{"formula": "monoclinic ZnTeO4", "sg": "C2/c", "case": "T = 300 K", "xc": "r2SCAN meta-GGA", "v_median of heat carriers along the axis of largest κ [km/s]": 2.7, "median lifetime of the phonons responsible for heat conduction along the easiest heat-flow direction [ps]": 7.1}
{"formula": "monoclinic K3NpO4(OH)2·2H2O", "sg": "P21/c", "case": "T = 300 K", "xc": "r2SCAN meta-GGA", "κ-weighted median phonon speed [km/s]": 1.9, "thermal-conductivity-weighted median phonon lifetime [ps]": 4.2}
{"formula": "orthorhombic CuLi2O2", "sg": "Immm", "case": "T = 600 K", "xc": "r2SCAN meta-GGA", "v_median of heat carriers along the axis of largest κ [km/s]": 3.3, "median lifetime of the phonons responsible for heat conduction along the easiest heat-flow direction [ps]": 2.8}
{"formula": "tetragonal SiO2", "sg": "I-42d", "case": "T = 300 K", "xc": "r2SCAN meta-GGA", "κ-weighted median phonon speed [km/s]": 5.6}
{"formula": "rhombohedral In4HgP4S", "sg": "R3m", "case": "T = 600 K", "xc": "r²SCAN+rVV10", "v_median of heat carriers along the axis of smallest κ [km/s]": 1.7, "median phonon lifetime (heat-carrying modes, minimum-κ direction) [ps]": 6.3}
{"formula": "KAlH4P4O14", "sg": "P-1", "case": "at 300 K", "xc": "r²SCAN+rVV10", "v_median of heat carriers along the axis of largest κ [km/s]": 2.2}
{"formula": "tetragonal NiAsO4", "sg": "I41md", "case": "T = 300 K", "xc": "r²SCAN+U", "v_median of heat carriers along the axis of largest κ [km/s]": 4.0, "median lifetime of the phonons responsible for heat conduction along the easiest heat-flow direction [ps]": 7.7}
{"formula": "low-cristobalite GaPO4", "case": "T = 300 K", "xc": "r2SCAN meta-GGA", "κ-weighted median phonon speed [km/s]": 2.8}
{"formula": "orthorhombic AlScBa2Te5", "sg": "Cmc21", "case": "T = 600 K", "xc": "r²SCAN+rVV10", "v_median of heat carriers along the axis of largest κ [km/s]": 1.3, "median lifetime of the phonons responsible for heat conduction along the easiest heat-flow direction [ps]": 4.2}
{"formula": "forsterite (Mg2SiO4)", "sg": "Pnma", "case": "at 600 K", "xc": "r2SCAN meta-GGA", "v_median of heat carriers along the axis of largest κ [km/s]": 3.7, "median lifetime of the phonons responsible for heat conduction along the easiest heat-flow direction [ps]": 2.1}
{"formula": "orthorhombic Hf2CuLaN4", "sg": "Cmcm", "case": "T = 300 K", "xc": "r2SCAN meta-GGA", "v_median of heat carriers along the axis of smallest κ [km/s]": 2.2, "median phonon lifetime (heat-carrying modes, minimum-κ direction) [ps]": 15}
{"formula": "monoclinic Be2KB3O7", "sg": "C2/c", "case": "T = 600 K", "xc": "r2SCAN meta-GGA", "κ-weighted median phonon speed [km/s]": 3.0}